Calculated properties

According to r2SCAN meta-GGA, amorphous Fe73P19B8 (remark: a learned potential made the glass; this method failed its lab check) has a κ<sub>L</sub>(300 K) of 0.84 W m-1 K-1.

At the r2SCAN meta-GGA level, glassy Fe<sub>49</sub>Co<sub>27</sub>Ta<sub>18</sub>B<sub>6</sub> (remark: a learned potential made the glass; this method failed its lab check) shows a κ<sub>L</sub>(300 K) of 0.66 W m-1 K-1.

According to r2SCAN meta-GGA, glassy Fe<sub>72</sub>B<sub>19</sub>Ta<sub>9</sub> (remark: a learned potential made the glass; this method failed its lab check) has a κ<sub>L</sub>(300 K) of 0.74 W m-1 K-1.

According to r2SCAN meta-GGA, glassy Fe<sub>67</sub>Ti<sub>19</sub>Zr<sub>14</sub> (remark: a learned potential made the glass; some cells are partly ordered; this method failed its lab check) has a κ<sub>L</sub>(300 K) of 0.81 W m-1 K-1.